{"formula": "triclinic Zn₃(HPO₄)(SeO₃)₂·H₂O", "sg": "P1̄", "case": "(11̄0) face, O-terminated, with half a plane of O, half a plane of Se, H, half a plane of O, ZnSe, O and O beneath", "xc": "DFT (r2SCAN)", "outer atoms move out from slab middle (O) [Å]": -0.34}